{"compound": "rhombohedral perovskite NbKO3", "method": "GGA-PBE", "unit cell volume (hexagonal axes) [Å³]": 201.4, "number of atoms in the cell": 15}
{"compound": "Zn3Zr12Sc", "space_group": "P4/mmm", "method": "r²SCAN", "unit cell volume [Å³]": 339.4, "number of atoms in the cell": 16}
{"compound": "rhombohedral Ni3S2", "method": "r²SCAN", "volume of the unit cell (hexagonal axes) [Å³]": 197.0, "number of formula units Z": 3}
{"compound": "MgSr", "space_group": "Pm-3m", "method": "BLYP", "unit cell volume [Å³]": 75.89, "number of formula units Z": 1}